DFT results

* Mg₂In₂Se₅ (space group P3̄m1), indium vacancy defect (VIn), in the growth environment that most promotes this defect: r2SCAN+rVV10 with HSE06 band edges (remark: further charges may be stable) formation energy with Fermi level in mid gap 1.77 eV
* T2-MgAl₂C₂, scandium on the magnesium site (ScMg), in the growth environment that most promotes this defect: r2SCAN with HSE06 band edges (remark: further charges may be stable) formation energy with Fermi level in mid gap 0.59 eV